First-principles data

Task: estimate the hybrid DFT (HSE06) result for RbNaZrF₆ [Cmcm].
Answer: calculated band gap 9.04 eV

Task: estimate the r²SCAN+rVV10 result for ZnZrNI₃ [Pmmn].
Answer: electron effective mass 0.45 electron masses

Task: estimate the Boltzmann equation in PET-MAD, on a structure that the potential relaxed and DFT didn't result for Rb₂PdSb₂ [Cmcm] (temperature: 300).
Answer: share of the lattice thermal conductivity that is tunnelling between modes at 300 K by the Boltzmann equation in a learned potential 18 %, share of the heat-carrying phonons' scattering that is by four-phonon collisions at 300 K by the Boltzmann equation in a learned potential 19 % and free path beyond which half of the heat is carried at 300 K by the Boltzmann equation in a learned potential 8.2 nm

Q: What does DFT (LDA) give for Pb2HgF6 [P-62c] (compare: mixture)?
A: The volume in LDA is 13.72 Å³ per atom and the formation energy in LDA is -2.195 eV per atom.

Task: estimate the hybrid DFT (HSE06) result for dimercury difluoride [I4/mmm].
Answer: calculated band gap 2.16 eV

Task: estimate the r²SCAN+U result for Ra₂CrNbO₆ [Fm3̄m].
Answer: volume 13.6 Å³ per atom

Task: estimate the DFT (PBE) result for Li₂V₅F₁₂ [P312].
Answer: density 3.66 g/cm³ and energy above competing phases 142 meV/atom

Q: What does r²SCAN+rVV10 give for CsCd₂TlP₂ [P4/nmm]?
A: The density is 6.45 g/cm³ and the cohesive energy is 2.40 eV/atom.

Q: What does r²SCAN+U give for nickel(III) fluoride [C2/c]?
A: The density is 4.50 g/cm³, the energy above competing phases is 18 meV/atom and the states at Fermi level is 0.03 per eV per atom.

Q: What does r²SCAN+D4 give for yttrium oxide carbodiimide [P3̄m1]?
A: The magnetic moment is 0.00 μB per atom.

Q: What does DFT (PBEsol) give for rock-salt scandium monoantimonide (biaxially strained by -1% in the (110) plane)?
A: The density of states within about 0.2 eV of the Fermi level is 0.184 states/eV per atom, the mean Fermi velocity is 6.979 10⁵ m/s, the Drude plasma energy (mean over directions) is 3.075 eV, the resistivity times mean free path, ρλ (mean over directions) is 36.77 10⁻¹⁶ Ω m², the energy relative to the unstrained cell is 2.020 meV/atom and the mean in-plane stress, positive in tension is -1.365 GPa.

Q: What does GW (G₀W₀@PBE) give for InAlN₂ [P3m1] (biaxially strained by +1.6% in the (0001) plane)?
A: The calculated band gap is 1.90 eV.
Measurements on Al0.5In0.5N (alloy, wurtzite, P63mc) find an optical gap of 2.56 eV (film, sputtered on sapphire, degenerate n-type 10^20-10^21 cm-3, Burstein-Moss shifted).